Simulation summary

Compound	Space group	Case	Method	Remark	Result
cubic Ti$_4$CN$_3$	Pm$\bar{3}$m, no. 221	-	DFT-r2SCAN	-	⟨q$_{Bader}$⟩(Ti) 1.83 e; ⟨q$_{Bader}$⟩(C) -1.92 e; ⟨q$_{Bader}$⟩(N) -1.81 e
orthorhombic silver tetrathioarsenate	Pmn2$_1$, no. 31	vacant S site (VS), site 2a at 0 0.1 0.61, in the growth that favours it most	r²SCAN with HSE06 band edges	further charges may be stable	defect formation energy at mid-gap 0.61 eV
beta-PdZn	P4/mmm, no. 123	-	DFT-r2SCAN	-	ρ$_a$(300 K) 5.0 micro-ohm cm; ρ (I ∥ c) at 300 K 2.7 micro-ohm cm
rhombohedral La$_2$TeI$_2$	R$\bar{3}$m, no. 166	-	DFT-r2SCAN	-	plasma frequency along the a axis 3.36 eV; plasma frequency for light polarized along b 3.36 eV; Drude plasma frequency for E ∥ c 0.27 eV; in-plane ⟨ω$_p$⟩ (r2SCAN) 3.36 eV
CdI2-type titanium(II) chloride	P$\bar{3}$m1, no. 164	-	r²SCAN+U+rVV10	-	ΔE to next VB (same spin) 0.02 eV
Tl₃La₃US₈	No. 166	-	r²SCAN+rVV10	-	conduction-band effective mass 23.00 m_0
Cs₂US₄	No. 139	-	r²SCAN shifted to the HSE06 gap+SOC	-	ordinary refractive index at 589 nm 2.55; RI at 589 nm (along c) 2.83
orthorhombic ErNiC$_2$	Amm2, no. 38	-	DFT-r2SCAN	-	unscreened intraband plasma energy 3.30 eV; minimum unscreened ħω_p over polarizations 1.91 eV; energy of the lowest-lying plasmon 16.89 eV; interband absorption onset energy 0.45 eV; percentage of solar radiation absorbed by an opaque slab 57 %; daylight transmission at 10 nm thickness 32 %